First-principles data

r2SCANh gives monoclinic molybdenum dioxide a cell volume (12 atoms) of 131.2 Å³ and a volume per atom of 10.93 Å³.
DFT-r2SCAN gives Ag2S2SnTe in Imm2 a unit-cell volume of 327.2 Å³ and a number of atoms in the cell of 12.
DFT-r2SCAN gives Mg4O8SnZr in P2/m a unit cell volume of 157.5 Å³ and a number of formula units Z of 1.
rVV10 gives I3Ni in R-3 a cell volume V (hexagonal axes) of 759.8 Å³ and a number of atoms in the cell of 24.
r2SCAN+rVV10 predicts that CoTe5Ti2 in Cmcm has a unit cell volume (Z = 4) of 869.1 Å³.
r2SCAN+D3(BJ) gives matlockite-type BaClF a cell volume V (6 atoms) of 138.5 Å³.
DFT-HSE06 predicts that As4CdIn2Si in I-42m has a volume of the unit cell of 418.0 Å³ and a number of formula units Z of 2.
DFT-PBEsol gives Cu5Ni in P4/mmm a cell volume V of 66.56 Å³ and a number of atoms in the cell of 6.
DFT-HSE06 gives Cu8Rh in I4/mmm a unit cell volume of 219.1 Å³ and a number of atoms in the cell of 18.
SOGGA11 gives InPd9Sb2 in P-3m1 a unit cell volume (12 atoms) of 198.9 Å³.
DFT-PBEsol gives HfSe8Sn3 in R-3m a unit-cell volume (hexagonal axes, 36 atoms) of 938.9 Å³.
r2SCAN+U predicts that SrFe2O4 in Ama2 has a cell volume (Z = 4) of 421.1 Å³.
DFT-HSE06 gives zincblende magnesium selenide a unit-cell volume of 210.2 Å³ and a number of formula units Z of 4.
DFT-r2SCAN gives Sr6Nb4O15 in C2/c a unit cell volume (100 atoms) of 1383 Å³.
PBE+D3 gives Th3P4-type La3Te4 a conventional cell volume of 870.5 Å³, a number of atoms in the cell of 28 and a volume per atom of 31.09 Å³.
DFT-r2SCAN gives Ru2WO6 in P21/c a cell volume V (36 atoms) of 386.3 Å³ and a volume per atom of 10.73 Å³.